Simulation summary

formula; symmetry; theory; remark; K/G; vl [km/s]; transverse wave speed cT [km/s]; mean sound velocity vm [km/s]; Debye temperature TD [K]; minimum lattice thermal conductivity κ_min [W m-1 K-1]
Cu₂Ti₅S₁₀; P1̄, #2; DFT (r2SCAN); metallic, and in good metals electrons carry most of the heat; 1.94; 5.66; 3.13; 3.49; 401; 0.99